Calculated properties

Formula & Symmetry & Theory & Result \\
\hline
europium zinc germanide EuZn$_{2}$Ge$_{2}$ & #129 & PBE+U & unit cell volume (Z = 2) 205.4 Å³ \\
cesium iridium aluminum germanide CsIr$_{4}$Al$_{3}$Ge & #129 & r2SCAN+rVV10 & unit-cell volume (Z = 4) 647.3 Å³ \\
Ca$_{3}$MgFe$_{2}$(CO$_{3}$)$_{6}$ & #147 & r²SCAN & unit cell volume (Z = 1) 324.3 Å³; volume per atom 10.81 Å³ \\
Ni$_{3}$SiB & #12 & r²SCAN & unit cell volume (20 atoms) 196.2 Å³ \\
Sn3PbSeS3 & P4/mmm & GGA-PBEsol & unit cell volume 199.2 Å³; number of atoms in the cell 8 \\
Ag2AuVTe4 & P-42m & r²SCAN & unit cell volume (8 atoms) 255.6 Å³ \\
Y$_{8}$MnIn$_{3}$ intermetallic & #186 & r²SCAN & unit cell volume 677.0 Å³; number of formula units Z 2; volume per atom 28.21 Å³ \\
C$_{3}$FN & #11 & r2SCAN+rVV10+SOC & unit-cell volume 145.6 Å³; number of atoms in the cell 10 \\